Calculated properties

Crystal & Space group & System & Functional & ΔM$_{tot}$ [μB] \\
\hline
ilmenite CoTiO$_3$ & - & neutral V$_\text{O}$, O-rich & r2SCAN+U & 0.0 \\
Ca$_3$Mn$_2$O$_7$ & Cmc2$_1$, no. 36 & neutral V$_\text{Ca}$, Wyck. 8b, frac. coords. 0.19 0.26 0.94, Ca-rich environment & r2SCAN+U & 0.0 \\
ordered MgTe$_{0.8}$S$_{0.2}$ & I$\bar{4}$m2, no. 119 & neutral V$_\text{Mg}$, 4e site (0, 0, 0.39), under Mg-rich conditions & r2SCAN+rVV10 & 0.0 \\
Y$_5$Mo$_2$O$_{12}$ & C2, no. 5 & neutral V$_\text{O}$, Wyckoff 4c, x = 0.16, y = 0.25, z = 0.08, oxygen-rich & r2SCAN+U & -2 \\